- potassium monophosphide in P212121: r²SCAN+SOC spin-splitting energy ΔE (VB) 0.00 meV, conduction-electron spin splitting 0.00 meV
- BiMg2SbO6 in R3: r²SCAN+SOC spin-splitting energy ΔE (VB) 4 meV, conduction-electron spin splitting 17 meV, spin-splitting parameter α of the conduction band 0.30 eV Å
- As2O2Cl6 in P21/c: r²SCAN+SOC spin-splitting energy ΔE (VB) 0.00 meV, spin-splitting parameter α of the valence band 0.00 eV Å, conduction-electron spin splitting 0.00 meV, spin-splitting parameter α of the conduction band 0.00 eV Å
- NaBaPtH3 in P63/mmc: r²SCAN+SOC spin-splitting energy ΔE (VB) 0.00 meV, spin-splitting parameter α of the valence band 0.00 eV Å, conduction-electron spin splitting 0.00 meV, spin-splitting parameter α of the conduction band 0.00 eV Å
- CsHgAlF6 in Imma: r²SCAN+SOC spin-splitting energy ΔE (VB) 0.00 meV, spin-splitting parameter α of the valence band 0.00 eV Å, conduction-electron spin splitting 0.00 meV, spin-splitting parameter α of the conduction band 0.00 eV Å
- BaPdO3 in P63cm: r²SCAN+SOC spin-splitting energy ΔE (VB) 0.00 meV, conduction-electron spin splitting 0.00 meV
- SrCuTaS4 in P21/m: r²SCAN+SOC spin-splitting energy ΔE (VB) 0.00 meV, spin-splitting parameter α of the valence band 0.00 eV Å, conduction-electron spin splitting 0.00 meV, spin-splitting parameter α of the conduction band 0.00 eV Å
- C11H18N2Sn in P-1: r²SCAN+SOC spin-splitting energy ΔE (VB) 0.00 meV, spin-splitting parameter α of the valence band 0.00 eV Å, conduction-electron spin splitting 0.00 meV, spin-splitting parameter α of the conduction band 0.00 eV Å
- C4H8Br4Si in P-421c: r²SCAN+SOC spin-splitting energy ΔE (VB) 0.00 meV, conduction-electron spin splitting 0.00 meV
- BiCuOS in C2221: r²SCAN+SOC spin-splitting energy ΔE (VB) 8 meV, conduction-electron spin splitting 5 meV
- CaCu2(P2O7)2 in P-1: r²SCAN+SOC spin-splitting energy ΔE (VB) 0.00 meV, spin-splitting parameter α of the valence band 0.00 eV Å, conduction-electron spin splitting 0.00 meV, spin-splitting parameter α of the conduction band 0.00 eV Å
- double perovskite Ba2ScTaO6 in Fm-3m: r²SCAN+SOC spin-splitting energy ΔE (VB) 0.00 meV, spin-splitting parameter α of the valence band 0.00 eV Å, split-off gap in the conduction band 0.21 eV, conduction-electron spin splitting 0.00 meV, spin-splitting parameter α of the conduction band 0.00 eV Å
- Ba3Sb2O8 in R-3m: r²SCAN+SOC spin-splitting energy ΔE (VB) 0.00 meV, spin-splitting parameter α of the valence band 0.00 eV Å, conduction-electron spin splitting 0.00 meV, spin-splitting parameter α of the conduction band 0.00 eV Å
- Mg2Be3(PO4)3(OH)·6H2O in P63: r²SCAN+SOC spin-splitting energy ΔE (VB) 1 meV, conduction-electron spin splitting 0.00 meV
- KNa3FeH6 in R-3m: r²SCAN+SOC spin-splitting energy ΔE (VB) 0.00 meV, spin-splitting parameter α of the valence band 0.00 eV Å, conduction-electron spin splitting 0.00 meV, spin-splitting parameter α of the conduction band 0.00 eV Å
- K2CdSn in Cmcm: r²SCAN+SOC spin-splitting energy ΔE (VB) 0.00 meV, spin-splitting parameter α of the valence band 0.00 eV Å, conduction-electron spin splitting 0.00 meV, spin-splitting parameter α of the conduction band 0.00 eV Å